First-principles data

Ba3WO6 in C2/m
functional: HSE
calculated band gap E_g: 4.0 eV

Na3TmSi2O7 in P63
functional: HSE
remark: 4f levels left out
calculated band gap E_g: 5.7 eV

AcSeCl in Pnma
functional: HSE
calculated band gap E_g: 2.5 eV

NbIr5 in Cmmm
functional: HSE
calculated band gap E_g: 0.0 eV

Ca3ZnO4 in Cmmm
functional: HSE
calculated band gap E_g: 4.7 eV

ordered Hg0.25Zn0.75Te in P-43m
functional: r2SCAN+rVV10
calculated band gap E_g: 1.1 eV

Ag2AlAsSe4 in I-4
functional: HSE
calculated band gap E_g: 1.5 eV

Ti5Cr in Cmmm
functional: r²SCAN
calculated band gap E_g: 0.0 eV

ZrTaGa4 in P6/mmm
functional: HSE12
calculated band gap E_g: 0.0 eV

Sr2ZnSbP in Cmc21
functional: r²SCAN
calculated band gap E_g: 0.4 eV

RbNa2TeF in P4/mmm
functional: GGA-PBEsol
calculated band gap E_g: 1.4 eV

Cs2AgF4 in Cmce
functional: HSE
calculated band gap E_g: 2.4 eV
experiment: Cs2AgF4 (phase not stated): optical gap 2.2 eV (charge-transfer absorption, optical absorption)

TiWB in Cmcm
functional: TM
calculated band gap E_g: 0.0 eV

NiIrO4 in I41md
functional: HSE
calculated band gap E_g: 0.0 eV

YPd2Au in P4/mmm
functional: r2SCAN+rVV10
calculated band gap E_g: 0.0 eV

Cr2MoAu12 in I4/m
functional: DFT-LDA
calculated band gap E_g: 0.0 eV